At the r²SCAN+rVV10 with HSE06 band edges level, the point defect O(Cl) in SrSn2Cl6·5H2O (space group C2/c) (Wyckoff site 8f, x = 0.14, y = 0.17, z = 0.96, chemical potentials fixed by the decomposition phases) shows a formation energy with Fermi level in mid gap of 0.87 eV.